Ba3ZnIn2 (space group Cmmm) / DFT (r2SCAN) / optical absorption per unit volume of a small spherical particle in water between 400 and 700 nm: 33 μm²/μm³ / optical absorption per unit volume of a small spherical particle in water between 700 and 1350 nm: 6.8 μm²/μm³
Hf5ZrSe3 (space group R3) / MS-B86bl / V/N: 21 Å³ per atom
BaAu2Si (space group I-42d) / DFT (r2SCAN) / ΔHf: -0.6 eV/atom
TiO (space group P-62m) / DFT (r2SCAN) / closest Ti–O contact distance: 1.96 Å
Y2PdGa (space group P21/m), (001) surface, ending in Y over Ga / DFT (r2SCAN) / surface energy per unit area: 1.3 J/m^2
MgGeN2 (space group I-42d), interstitial Ge / r2SCAN with HSE06 band edges (remark: further charges may be stable) / (+2/+1) CTL above the VBM: 2.69 eV / (+2/+1) CTL below the CBM: 1.27 eV
interstitial copper at the interface of GaAs grown on (001)-oriented germanium, 1.55 × 10¹⁴ atoms per square centimeter / hybrid DFT (HSE06) (remark: another sort of site lies lower) / dopant segregation energy (interface minus Ge bulk): -0.09 eV / interface segregation energy with respect to a bulk-like site in GaAs: -0.33 eV / partitioning energy (bulk GaAs minus bulk Ge): 0.24 eV
Sn4Se3S2 (space group C2/m) / r2SCAN+rVV10 / orbital-resolved DOS at EF for Sn 5s (eV⁻¹ per Sn atom): 0.23 / orbital-resolved DOS at EF for Sn 5p (eV⁻¹ per Sn atom): 0.10 / orbital-resolved DOS at EF for Se 4p (eV⁻¹ per Se atom): 0.33 / orbital-resolved DOS at EF for S 3p (eV⁻¹ per S atom): 0.31
NaFeAs (space group P4/nmm) / DFT (r2SCAN) / me*: 2.10 mₑ
SrLa4Al4TiO15 (space group Pmma) / DFT (r2SCAN) / incompressibility: 207 GPa
LaSc0.75Al0.25O3/YLuO3 heterojunction, pseudomorphic on LaSc0.75Al0.25O3(001) / a dielectric-dependent hybrid + SOC (remark: this method failed a lab check: barrier for electrons) / CBM of YLuO3 relative to LaSc0.75Al0.25O3: 0.340 eV
L12 Fe3Pt, Ag-on-Fe substitution, 1/24 substitution / MACE-MPA-0 (machine-learned potential) / energy of substitution: 0.8 eV
zinc-blende CdTe (space group F-43m), Ni on Cd's site / hybrid DFT (HSE06) / ZPL position for hole capture by a center of charge -1: 1.11 eV / relaxation energy for hole capture in charge state -1: 0.17 eV / average vibrational quantum for hole capture by a center of charge -1: 13 meV / S (Huang–Rhys, lower bound) for h⁺ capture at q = -1: 12.6 / classical activation barrier to radiationless hole capture at a centre of charge -1: 1.31 eV / emission maximum assuming radiative hole capture by a center of charge -1: 0.94 eV
LaCuSe2 (space group P21/c), Mg-on-Cu substitution, at the chemical potential limit most favorable to the defect / r2SCAN with HSE06 band edges (remark: further charges may be stable) / formation energy ΔEf with the Fermi level at the center of the bandgap: 1.08 eV
Cs2AgPdCl5 (space group P4/mmm) / r2SCAN + SOC / r2SCAN band gap with spin-orbit coupling: 0.65 eV
hexagonal perovskite Ba3ZnRu2O9 / DFT (r2SCAN) / avg. Bader charge (Ba): 1.62 e / avg. Bader charge (Zn): 1.44 e / avg. Bader charge (Ru): 2.01 e / avg. Bader charge (O): -1.15 e
Ca3AgAl3Sn2 (space group P-62m) / DFT (r2SCAN) / V/N: 23 Å³ per atom
BaYMn4P4 (space group P4/mmm) / PBEsol+DMFT / maximum dynamically screened moment of a d shell in the paramagnetic state: 1.181 μ_B / largest instantaneous d-shell moment m_inst: 2.211 μ_B / QP mass enhancement: 2.648
Ba2LaFe3O9 (space group P-3m1) / r2SCAN + SOC / magnetocrystalline anisotropy constant: -0.068 MJ/m³ / magnetic anisotropy energy (MAE): -0.026 meV per magnetic atom
LuInGa2N4 (space group P3m1) / PET-OMat-S (machine-learned potential) / incompressibility: 131 GPa
C13H18N2O4S (space group P-1) / hybrid DFT (HSE06) / theoretical band gap: 4.8 eV
CaScPd6 (space group P4/mmm) / DFT (r2SCAN) / DOS at EF: 0.73 per eV per atom
AuCu4Sn3 (space group Pmm2), Ag substituting for Au, 1 in 4 / vdW-DF-cx / DOS within ~0.4 eV of EF: 0.399 states/eV per atom
NbPd4Cu2 (space group P1) / DFT (r2SCAN) / average Bader volume per Nb atom: 12.8 Å3 / average Bader volume per Pd atom: 15.9 Å3 / average Bader volume per Cu atom: 12.1 Å3
zinc-blende ZnS, Si-on-S substitution / r2SCAN with HSE06 band edges / ZPL position for hole capture by a center of charge -1: 1.76 eV / relaxation energy for hole capture in charge state -1: 0.40 eV / average vibrational quantum for hole capture by a center of charge -1: 25 meV / S (Huang–Rhys, lower bound) for h⁺ capture at q = -1: 16.2 / classical activation barrier to radiationless hole capture at a centre of charge -1: 1.16 eV / emission maximum assuming radiative hole capture by a center of charge -1: 1.36 eV
HfTa3C4 (space group Pm-3m) / DFT (r2SCAN) / ħω_ph at 50% of cumulative ρ(77 K): 12 meV
MoCr5Ir6 (space group Immm) / DFT (r2SCAN) / DOS at EF with SOC: 0.90 per eV per atom
TaNbInC (space group P-6m2) / PET-MAD-S 1.6 (machine-learned potential) / stiffness matrix element C44: 79.04 GPa / Poisson's ratio (Hill): 0.269 / longitudinal sound speed in the polycrystalline material: 4.582 km/s / polycrystalline transverse sound velocity: 2.578 km/s / Debye temperature ΘD from the average sound velocity: 340.9 K
Ba2V2O7 (space group P-1), Pb-on-vanadium substitution / r2SCAN, against HSE06's band edges / donor CTL below the CB minimum: 3.83 eV / defect acceptor level above the valence band edge: 2.12 eV / energy separation between the deepest defect level and the nearest band edge: 2.12 eV
RbFe2Br8 (space group C2/m) / hybrid DFT (HSE06) / largest magnitude of the magnetisation integrated over one Fe-centred atomic sphere: 3.87 μ_B / largest magnitude of the magnetisation integrated over one Br-centred atomic sphere: 0.14 μ_B
ZnP2O6 (space group Cc) / DFT (r2SCAN) / theoretical Eg^dir: 5.65 eV
Im-3m Ta(110) on Pnma ThS2(001) / r2SCAN+rVV10 (remark: this method failed a lab check: work of separation) / W_sep: 2.37 J/m^2